Computed values

Within r2SCAN, from the Fermi surface, Pt2Au4Ge (space group I4/mmm) is found to have a mean plasma frequency of 6.31 eV. Within r2SCAN, from the Fermi surface, SrBi3O7 (space group Pnma) is found to have a mean plasma frequency of 1.41 eV. Within r2SCAN, from the Fermi surface, NiAs-type titanium monoantimonide is found to have a mean plasma frequency of 2.86 eV. Within r2SCAN, from the Fermi surface, Ca4N2F (space group P4/mmm) is found to have a mean plasma frequency of 0.68 eV. Within r2SCAN, from the Fermi surface, ThRu4B4 (space group I41/acd) is found to have a mean plasma frequency of 1.44 eV. Within r2SCAN, from the Fermi surface, KBa3Ta4O12 (space group Im-3m) is found to have a mean plasma frequency of 4.31 eV.